Computed values

Task: estimate the r2SCAN result for MgZn3O4 (space group Pmn21).
Answer: Frohlich coupling (hole) 3.0 and Frohlich coupling (electron) 0.95

Q: What does r2SCAN give for InAl7N8 (space group Cm)?
A: The Frohlich coupling (hole) is 2.0 and the Frohlich coupling (electron) is 0.66.